DFT results

compound & symmetry & system & functional & remark & result \\
\hline
Ag$_{5}$Cl$_{8}$K & P$\bar{1}$ & - & r2SCAN+rVV10 & - & nearest neighbours (Ag–Cl) 2.49 Å; nearest neighbours (K–Cl) 3.24 Å \\
Cl$_{3}$SY$_{3}$ & R$\bar{3}$ & - & r2SCAN+rVV10 & - & bulk modulus 33 GPa \\
(001)-oriented CHf$_{2}$N$_{2}$Zr surface & Immm & 9.7 Å thick & optPBE-vdW & doubtful: it includes the strain energy of another functional's geometry & surface energy 2.9 J/m² \\
CuO$_{12}$P$_{3}$Th$_{2}$ & C2/c & - & r2SCAN+SOC & - & valence spin splitting 0.00 meV; valence spin splitting coefficient α 0.00 eV Å; conduction spin splitting 0.00 meV; conduction spin splitting coefficient α 0.00 eV Å \\
C22H34CoN2O20Zn & P-1 & - & r2SCAN+U+rVV10 & - & electron mass (at 3° from a) 5.7 m_e; electron mass (at 9° from [01−1]) 10 m_e; electron mass (at 9° from [011]) 20 m_e \\
Eu$_{2}$H$_{4}$Li & I4/mmm & - & r2SCAN & - & electrons per atom (filled shells, Eu 5d) 1.6; band centre from the Fermi level (filled shells, Eu 5d) -3.45 eV; electrons per atom (filled shells, Eu 4f) 6.9; band centre from the Fermi level (filled shells, Eu 4f) -0.66 eV; electrons per atom (filled shells, H 1s) 1.2; band centre from the Fermi level (filled shells, H 1s) -4.85 eV \\
Sn0.762Mo0.238S2 & P-3m1 & random alloy & r2SCAN+rVV10 & - & mean nearest neighbour distances (Sn–S) 2.57 Å; mean nearest neighbour distances (Mo–S) 2.47 Å \\
Pt2Si on β-Ga2O3(001) & - & - & r2SCAN & - & interface energy 1.57 J/m² \\
As$_{2}$GeMg & I$\bar{4}$2d & temperature: 600 K & r2SCAN & - & lattice thermal conductivity (a) 6.9 W/(m K); lattice thermal conductivity (b) 6.9 W/(m K); lattice thermal conductivity (c) 7.7 W/(m K) \\
Cu3NbTeSe3 & R3m & at 600 K & r2SCAN & - & lattice thermal conductivity 2.2 W/(m K); isotopically pure lattice thermal conductivity 2.2 W/(m K); lattice thermal conductivity in 100 nm grains 1.5 W/(m K); lattice thermal diffusivity 1.3 mm²/s; isochoric heat capacity 1.73 MJ/(m³ K); heat capacity weighted anharmonic linewidth percent of frequency 4.2 \\
In$_{6}$Sc$_{5}$Ti & Immm & - & r2SCAN & - & elastic constant (C44) 63.3 GPa; elastic constant (C55) 36.6 GPa; elastic constant (C66) 62.9 GPa \\
Pd$_{12}$Pt$_{3}$Rh & P4/mmm & - & r2SCAN+SOC & - & magnetic anisotropy constant 0.68 MJ/m³; magnetic anisotropy energy 1.0 meV per magnetic atom; magnetic anisotropy field 5.4 T; magnetic hardness parameter 2.90; bound on the energy product 20 kJ/m³; spin magnetisation 0.32 T \\
rock salt AlN & - & point defect Al$_{N}$, at the allowed chemical potentials that minimize its formation energy & r2SCAN with HSE06 band edges & further charges may be stable & formation energy with Fermi level at valence band top (charge +3) 4.09 eV; formation energy with Fermi level at valence band top (charge +2) 7.08 eV; formation energy with Fermi level at valence band top (charge +1) 10.06 eV; formation energy with Fermi level at valence band top (charge 0) 13.47 eV; formation energy with Fermi level at valence band top (charge -1) 16.99 eV; formation energy with Fermi level at valence band top (charge -2) 21.10 eV \\
CrPdV$_{2}$ & P4/mmm & - & r2SCAN & - & wavelength (dip in reflectance) 610 nm; reflectance (dip in reflectance) 53 % \\
BiFr$_{2}$Na & P6$_{3}$/mmc & - & r2SCAN+rVV10 & - & energy of formation -0.5 eV per atom \\
Ni2RhPt8 & C2/m & - & r2SCAN & - & site moments (Ni) 1.11 μB; site moments (Rh) 0.80 μB \\